First-principles data

1. cubic Li2PdSn (space group F-43m, no. 216): r2SCAN net magnetic moment 0.00 μB/formula unit
2. orthorhombic CaEuRh2Sn4 (space group Amm2, no. 38): r2SCAN net magnetic moment 0.00 μB/formula unit
3. rhombohedral V2Se3 (space group R-3c, no. 167): r2SCAN+rVV10 (remark: the magnetic order is undecided) net magnetic moment 4.0 μB/formula unit
4. cubic Lu2NiAg (space group Fm-3m, no. 225): r2SCAN net magnetic moment 0.00 μB/formula unit